Computed values

Compound & Space group & Functional & Result \\
\hline
ScCrMnC2 & C2/m, No. 12 & r²SCAN & E_hull 104 meV atom⁻¹; cohesive energy E_c 5.42 eV per atom; density of states at the Fermi level 0.31 per eV per atom; bare electronic specific heat coefficient γ 3.70 mJ/(mol K²); ρ 5.16 g cm⁻³ \\
NbNi4P16 & C2/c, No. 15 & r²SCAN & E_hull 2 meV atom⁻¹; cohesive energy E_c 4.13 eV per atom; density of states at the Fermi level 0.31 per eV per atom; bare electronic specific heat coefficient γ 15.3 mJ/(mol K²); ρ 4.41 g cm⁻³ \\
SmCr4Al8 & I4/mmm & r²SCAN & E_hull 0.0 meV atom⁻¹; density of states at the Fermi level 0.27 per eV per atom; bare electronic specific heat coefficient γ 8.3 mJ/(mol K²); ρ 4.47 g cm⁻³; total magnetic moment μ_tot excluding 4f electrons 0.00 μB per formula unit \\
Ni2O(PO4) & I4_1/amd, No. 141 & r2SCAN+U & E_hull 33 meV atom⁻¹; density of states at the Fermi level 0.21 per eV per atom; bare electronic specific heat coefficient γ 3.84 mJ/(mol K²); ρ 4.54 g cm⁻³ \\
Pd8As2S & C2/m, No. 12 & r²SCAN & E_hull 72 meV atom⁻¹; cohesive energy E_c 4.06 eV per atom; density of states at the Fermi level 0.50 per eV per atom; bare electronic specific heat coefficient γ 12.9 mJ/(mol K²); ρ 10.18 g cm⁻³ \\
Pd4Pt5Cu2 & C2/m & r²SCAN & E_hull 20 meV atom⁻¹; cohesive energy E_c 4.86 eV per atom; density of states at the Fermi level 1.18 per eV per atom; bare electronic specific heat coefficient γ 30.5 mJ/(mol K²); ρ 15.89 g cm⁻³; formation energy per atom including spin-orbit coupling -0.079 eV per atom \\
HfTiCBr2 & P3m1, No. 156 & r2SCAN+rVV10 & E_hull 6 meV atom⁻¹; cohesive energy E_c 5.79 eV per atom; density of states at the Fermi level 0.19 per eV per atom; bare electronic specific heat coefficient γ 2.30 mJ/(mol K²); ρ 7.22 g cm⁻³; formation energy per atom including spin-orbit coupling -1.328 eV per atom \\
Ca8Pt2Si & Cm & r²SCAN & E_hull 108 meV atom⁻¹; cohesive energy E_c 3.48 eV per atom; density of states at the Fermi level 0.47 per eV per atom; bare electronic specific heat coefficient γ 12.3 mJ/(mol K²); ρ 3.71 g cm⁻³; formation energy per atom including spin-orbit coupling -0.495 eV per atom \\
Ti4O & Pmmm, No. 47 & r²SCAN & E_hull 16 meV atom⁻¹; cohesive energy E_c 5.53 eV per atom; density of states at the Fermi level 0.66 per eV per atom; bare electronic specific heat coefficient γ 7.80 mJ/(mol K²); ρ 4.88 g cm⁻³ \\
MgAgAl3 & P21/m & r²SCAN & E_hull 78 meV atom⁻¹; cohesive energy E_c 3.09 eV per atom; density of states at the Fermi level 0.28 per eV per atom; bare electronic specific heat coefficient γ 3.30 mJ/(mol K²); ρ 3.94 g cm⁻³ \\
KZr4S8 & R-3m & r2SCAN+rVV10 & E_hull 5 meV atom⁻¹; cohesive energy E_c 5.63 eV per atom; density of states at the Fermi level 0.37 per eV per atom; bare electronic specific heat coefficient γ 11.4 mJ/(mol K²); ρ 3.10 g cm⁻³ \\
Ti2Ni9Sn & P4/mmm, No. 123 & r²SCAN & E_hull 4 meV atom⁻¹; cohesive energy E_c 4.89 eV per atom; density of states at the Fermi level 0.16 per eV per atom; bare electronic specific heat coefficient γ 4.6 mJ/(mol K²); ρ 8.74 g cm⁻³; formation energy per atom including spin-orbit coupling -0.351 eV per atom \\